YAgTe2 in P-42_1m, tetragonal
functional: derived from a calculation of effective masses (r²SCAN on HSE06+D3's structure, without spin-orbit coupling)
contrast between the electrons' and the holes' directions in r2SCAN: 1.1

InGaTe2 in R3m
functional: derived from a calculation of effective masses (r²SCAN on HSE06+D3's structure, without spin-orbit coupling)
contrast between the electrons' and the holes' directions in r2SCAN: 9.4